r2SCAN+rVV10 gives the Cs-Ba compound CsBa3 (No. 225) a plasma frequency along a of 1.71 eV, a plasma frequency along b of 1.71 eV, a plasma frequency along c of 1.71 eV and a highest plasma frequency of any direction of 1.71 eV. r2SCAN+rVV10 predicts that BaBiO3 (Pm-3m) has a plasma frequency along a of 4.09 eV, a plasma frequency along b of 4.09 eV, a plasma frequency along c of 4.09 eV and a highest plasma frequency of any direction of 4.09 eV.